Calculated properties

Formula & Symmetry & Case & lab value & Functional & Remark & Result \\
\hline
K2Li3Br5 & C2/m & neutral Br vacancy (site 3 of 3), 30-atom cell & - & vdW-DF & doubtful: the cell's symmetry or starting geometry may have kept it from a lower structure & total spin moment m$_{s}$ of the cell 0.924 μB; maximum local spin moment 0.130 μB \\
gadolinium hafnium oxide Gd$_{2}$HfO$_{5}$ & Cmcm, no. 63 & - & - & r²SCAN & - & B/G 3.31; longitudinal wave velocity 5.29 km s⁻¹; v$_{t}$ 2.45 km s⁻¹; Debye sound velocity v$_{D}$ 2.76 km s⁻¹; Θ$_{D}$ 327 K; κ$_{L}$,min 0.89 W/m·K \\
InSiSe3 & P-31m & at 600 K & - & r²SCAN+rVV10 & - & 50% thermal conductivity accumulation frequency at 100 nm grain size 39 cm^-1; 90% thermal conductivity accumulation frequency at 100 nm grain size 86 cm^-1 \\
intermetallic Y$_{2}$PdPt & P2$_{1}$/m, no. 11 & - & - & r²SCAN & - & real part of the dielectric function at 633 nm 1.1; absorptive part ε$_{2}$ of the complex permittivity for 633 nm light 14 \\
Au2Al2SeS3 & C2 & - & - & r²SCAN+SOC & - & spin splitting of the valence band 29 meV; spin-splitting parameter α of the valence band 0.57 eV Å; energy separation of the spin-split conduction bands 72 meV \\
tungsten molybdenum oxide W$_{2}$MoO$_{9}$ & P2, no. 3 & temperature: 300 & - & HSE & - & κ$_{ph}$ at 300 K along the most thermally conductive direction, from the BTE at the HSE06 level 7.93 W/m·K; average lattice thermal conductivity without isotope scattering at 300 K from the Boltzmann transport equation using HSE06 4.94 W/m·K; fractional four-phonon scattering rate Γ$_{4}$/Γ$_{tot}$ of heat-carrying phonons at 300 K from the HSE06 Boltzmann transport equation (BTE) 6.0 %; HSE06 BTE mean free path Λ$_{50}$ at 50% thermal conductivity accumulation at 300 K 22.0 nm; aa component of the lattice thermal conductivity tensor at 300 K (phonon Boltzmann equation, DFT-HSE06) 3.48 W/m·K; lattice thermal conductivity along the b axis at 300 K from the Boltzmann transport equation with HSE06 7.93 W/m·K \\
lutetium bismuth oxide LuBiO$_{4}$ & P2$_{1}$/c, no. 14 & - & - & r²SCAN+SOC & The undoped crystal's own electrons and holes change the coefficient by 10 μV/K or more up to 10¹⁹ per cm³ at 900 K, and the second set's often at heavier doping and lower temperature too. Those values, of which some even have their sign reversed, hang on the gap, and on giving electrons and holes the same relaxation time. r2SCAN usually makes a gap too narrow. HSE06 gives these bands a gap of 2.15 eV; The holes are so heavy that they may hop rather than move in bands, which the calculation assumes & S$_{undoped}$(900 K) with DOS scattering -564 uV/K \\
Ca$_{2}$VO$_{3}$(AsO$_{4}$) & Cm, no. 8 & for T = 300 K & - & r²SCAN & - & 50% thermal conductivity accumulation frequency at 100 nm grain size 85 cm^-1; 90% thermal conductivity accumulation frequency at 100 nm grain size 262 cm^-1 \\
monoclinic hafnium(IV) oxide & - & complex of the copper interstitial and a substitutional carbon impurity at the oxygen site & - & HSE & a level of C_O–Cu_i may be missing & binding energy (> 0 is attractive) for Fermi level in the middle of the gap 1.41 eV; binding energy (> 0 is attractive) for neutral pair from neutral constituents 3.85 eV \\
Y2Co(SO4)2(TeO3)2 & P-1 & - & - & r²SCAN+U shifted to the HSE06 gap & - & direct absorption edge (α = 1 μm⁻¹) 5.04 eV; calculated onset energy in excess of the band gap E$_{g}$ 0.45 eV; direct absorption edge (α = 10 μm⁻¹) 5.87 eV; direct optical absorption coefficient α at λ = 589 nm 0.00 per μm; ideal solar cell efficiency for a 0.5 μm thick absorber with direct absorption only 0.0 % \\
strontium chromium molybdenum oxide Sr$_{2}$CrMoO$_{6}$ & P2$_{1}$/c, no. 14 & - & - & r²SCAN+U & - & spontaneous magnetization 0.19 T \\
magnesium mercury zinc sulfide Mg$_{2}$Hg$_{2}$ZnS$_{5}$ & R3m, no. 160 & -1.5% (11$\bar{2}$0) biaxial strain & - & r²SCAN & - & strain energy 3.085 meV/atom; mean in-plane normal stress in the tension-positive convention -1.403 GPa \\
KSbF6 & P42/mcm & - & - & r²SCAN & - & band center of the strongest IR absorption 650 cm^-1; maximum IR mode intensity 330 km/mol; ΣI_IR 1263 km/mol; highest LO frequency of the IR-active modes 687 cm^-1 \\
intermetallic TiFeCoZn & P$\bar{4}$m2, no. 115 & - & - & r²SCAN & - & ΔE$_{f}$ -0.10 eV atom⁻¹ \\
KTaO3 & Cmmm & - & KTaO3 (Pm-3m): bulk modulus 230 GPa & HSE & - & incompressibility 150 GPa \\
stannic selenite & Pa$\bar{3}$, no. 205 & - & - & r²SCAN & - & one-dimensional r.m.s. amplitude of vibration of tin atoms at 0 K 0.034 Å; one-dimensional r.m.s. amplitude of vibration of selenium atoms at 0 K 0.041 Å; one-dimensional r.m.s. amplitude of vibration of oxygen atoms at 0 K 0.066 Å \\
ytterbium rhodium arsenide Yb$_{4}$Rh$_{7}$As$_{6}$ & Im$\bar{3}$m, no. 229 & - & - & r²SCAN & - & Fermi-level spin polarization -68 % \\
magnesium zinc selenide MgZn$_{2}$Se$_{3}$ & Cmc2$_{1}$, no. 36 & at the lattice parameters of MgZn$_{2}$S$_{3}$ & - & r²SCAN & - & lowest ω$_{opt}$(Γ) (< 0 if imaginary) 32.33 cm^-1; mean clamped-ion dielectric constant 5.532; isotropically averaged refractive index n(λ → ∞) 2.352 \\
silver zinc fluoride AgZnF$_{6}$ & P$\bar{3}$1c, no. 163 & - & - & r²SCAN & - & volume per atom 12.4 Å^3/atom \\
lanthanum yttrium oxide La$_{3}$Y$_{13}$O$_{24}$ & C2, no. 5 & - & - & r²SCAN & - & refractive index for polarisation parallel to the b-axis 1.952; RI for light linearly polarised in the direction θ = 47° (from z), φ = 180° (from x) 1.953; RI for light linearly polarised in the direction θ = 43° (from z), φ = 0° (from x) 1.956 \\
calcium dioxide & I4/mmm, no. 139 & - & - & r²SCAN+U, at the ground state's structure & - & predicted position of the Eu(II) 5d state below the host CB edge 0.23 eV \\
RhSbTe$_{4}$ & P2/m, no. 10 & - & - & r²SCAN+rVV10 & - & calculated band gap 0.00 eV \\
BiSeO & I4/mmm, no. 139 & +1% [001] uniaxial strain & - & GGA-PBEsol & - & calculated band gap 0.33 eV \\
indium tantalum chloride In$_{2}$Ta$_{3}$Cl$_{9}$ & C2/m, no. 12 & - & - & r²SCAN+rVV10 & - & elastic stiffness C11 29.6 GPa; elastic stiffness C12 23.1 GPa; elastic stiffness C13 9.6 GPa; elastic stiffness C22 28.8 GPa; elastic stiffness C23 12.2 GPa; elastic stiffness C33 40.3 GPa \\